| crystal | symmetry | functional | result |
|---|---|---|---|
| C6H15ClN2S | P-1 | r²SCAN+rVV10 shifted to the HSE06 gap | RI at 589 nm (vibration direction 22° from b) 1.62; n at 589 nm along the indicatrix axis 39° from the crystallographic c axis 1.70; n at 589 nm along the indicatrix axis 51° from the crystallographic c axis 1.81 |
| Ni5Si3 | P6_3/mcm | linear response in r²SCAN | electron-phonon coupling constant λ 0.31 |